Calculated properties

The (110) surface of chalcopyrite silver indium diselenide (I-42d, tetragonal) (top layer AgInSe2, then AgInSe2, from the bulk band edges) was studied in HSE06, where its CBM depth below vacuum equals 5.0 eV.
Within r2SCAN, AgPd7Se2 (I4/mmm, tetragonal) is found to have a mean Bader basin volume V_Bader of Pd of 16.9 Å3, a mean Bader basin volume V_Bader of Ag of 15.4 Å3 and a mean Bader basin volume V_Bader of Se of 16.6 Å3.
Ge3Si3N8 (R3) (+0.75% biaxial strain in the (0001) plane) was studied in PBEsol, where its strain along the (0001) plane normal equals -0.361 %.
Within HSE06, a silicon-on-phosphorus substitution in Sr3P14 (P21/c, monoclinic) (Wyckoff position 4e at (0.38, 0.71, 0.73)) (remark: further charges may be stable) is found to have a charge-state transition level (+/-) referenced to the VBM of 0.84 eV and a charge-state transition level (+/-) under the CBM of 1.70 eV.